Crystal  Symmetry  Functional  Remark  Net magnetic moment [μB/formula unit]
SrMn3InAl7Te16  P1  DFT-HSE06  -  0.00
NaScPt$_2$ intermetallic  #225  DFT-r2SCAN  -  0.00
zinc-blende nickel oxide  #216  DFT-PBE  another spin order may be lower  1.83
β-gallium(III) selenide  #9  r²SCANh  -  0.00